Sr₂PN₃ [No. 64] by DFT (r2SCAN) -> P-site Vzz -5.78 ×10²¹ V/m², η of the EFG at P 0.52
Al₂CS [No. 122] by hybrid DFT (HSE06) -> computed minimum direct energy gap 2.52 eV
MnPt₆Al intermetallic [No. 123] by DFT (r2SCAN) -> compression modulus 236 GPa
In₂TeSe₄ [No. 87], indium antisite on the selenium site (In_Se) by r2SCAN+rVV10 with HSE06 band edges -> unpaired-electron count n_unp at a net charge of +3 0.00, unpaired-electron count n_unp at a net charge of +2 1, unpaired-electron count n_unp at a net charge of +1 0.00, unpaired-electron count n_unp at a net charge of 0 1